We ran r²SCAN on Rh₂BeGe (space group Fm3̄m) and found that its unit cell volume is 195.4 Å³ and its number of atoms in the cell is 16.
When cubic perovskite TlCdCl₃ is calculated with PBE, the unit cell volume (Z = 1) is 143.8 Å³.
When CrRuBr₃Cl₃ (space group R3) is calculated with r²SCAN+U, the unit cell volume (hexagonal axes, 24 atoms) is 624.2 Å³.
We ran PBEsol on LiMgSb (space group P6₃mc) and found that its unit cell volume (Z = 2) is 141.4 Å³.
When Sn₂HfNbO₆ (space group Fm3̄m) is calculated with MACE-MPA-0 (machine-learned potential), the unit cell volume is 561.4 Å³ and the number of formula units Z is 4.
When Mg3GaC (space group Pm-3m) is calculated with SevenNet-l3i5 (machine-learned potential), the unit cell volume is 85.87 Å³ and the number of formula units Z is 1.
When Pb2AlNbO6 (space group P4/mmm) is calculated with PBE, the unit cell volume (10 atoms) is 125.3 Å³.
When Cu₄Si₃ (space group R3̄m) is calculated with r²SCAN, the unit cell volume (hexagonal axes) is 3271 Å³ and the number of atoms in the cell is 231.
When Li₄OBr₂ (space group I4/mmm) is calculated with optPBE-vdW, the unit cell volume is 214.7 Å³ and the number of atoms in the cell is 14.
We ran GFN1-xTB (tight binding) on face-centered cubic Pd and found that its unit cell volume (4 atoms) is 63.32 Å³.
We ran LDA on Cs2Na3LiP2 (space group Pm) and found that its unit cell volume is 223.0 Å³, its number of atoms in the cell is 8 and its volume per atom is 27.88 Å³.
When Ni₃Sb (space group P6₃/mmc) is calculated with PET-OMAD-S (machine-learned potential), the unit cell volume (8 atoms) is 99.57 Å³.
We ran HSE06 on LiAuSi₂ (space group P6̄m2) and found that its unit cell volume (4 atoms) is 126.9 Å³ and its volume per atom is 31.74 Å³.
When Na₂ZnTiSSe₃ (space group Cm) is calculated with HSE06, the unit cell volume is 391.6 Å³ and the number of atoms in the cell is 16.
When Fe2IrSi (space group F-43m) is calculated with r²SCAN, the unit cell volume (Z = 4) is 194.9 Å³.
We ran r²SCAN on HoNiSi (space group Pnma) and found that its unit cell volume (12 atoms) is 199.2 Å³.
We ran r²SCAN+rVV10 on MnAsTe₃ (space group R3̄) and found that its unit cell volume (hexagonal axes, 30 atoms) is 894.9 Å³.
We ran r²SCAN on Nb₃Mo₂C (space group C2/m) and found that its unit cell volume is 729.1 Å³ and its number of formula units Z is 8.
We ran r²SCAN on fluorite-type ScH₂ (space group Fm3̄m) and found that its unit cell volume (12 atoms) is 108.0 Å³.
When Sc₃S₂ (space group R3̄m) is calculated with PBEsol, the unit cell volume (hexagonal axes, 15 atoms) is 282.9 Å³ and the volume per atom is 18.86 Å³.
When Cu2MoO5 (space group C2/m) is calculated with HSE06, the unit cell volume (Z = 4) is 441.0 Å³.
We ran PBEsol on Na₂RbRhCl₆ (space group R3) and found that its unit cell volume (hexagonal axes) is 802.6 Å³, its number of formula units Z is 3 and its volume per atom is 26.75 Å³.
We ran LDA on Zn2STe (space group P3m1) and found that its unit cell volume is 92.53 Å³ and its number of atoms in the cell is 4.
When IrNiZn₆ (space group Pmm2) is calculated with optPBE-vdW, the unit cell volume is 111.8 Å³ and the number of atoms in the cell is 8.
We ran SevenNet-0 (machine-learned potential) on ScAuTe₂ (space group R3̄m) and found that its unit cell volume (hexagonal axes, Z = 3) is 399.2 Å³.
When YTaN₂O (space group Pmc2₁) is calculated with r²SCAN, the unit cell volume is 130.7 Å³, the number of atoms in the cell is 10 and the volume per atom is 13.07 Å³.
We ran PBE on CdHgTe₂ (space group R3m) and found that its unit cell volume (hexagonal axes) is 438.8 Å³ and its number of atoms in the cell is 12.
We ran HSE06 on ThGeO₄ (space group I4₁/amd) and found that its unit cell volume is 343.4 Å³ and its number of formula units Z is 4.
When SiGe (space group Ama2) is calculated with PBEsol, the unit cell volume is 340.6 Å³, the number of formula units Z is 8 and the volume per atom is 21.29 Å³.
When inverse perovskite LiBaF₃ is calculated with r²SCAN+rVV10, the unit cell volume (Z = 1) is 62.10 Å³.
When Ti₄TaC₅ (space group I4/m) is calculated with r²SCAN, the unit cell volume (Z = 2) is 206.9 Å³.
We ran HSE06 on UPtGa5 (space group P4/mmm) (remark: doubtful: the cells may be in different spin or electronic states, so their differences needn't come from the stated change) and found that its unit cell volume is 129.4 Å³, its number of atoms in the cell is 7 and its volume per atom is 18.48 Å³.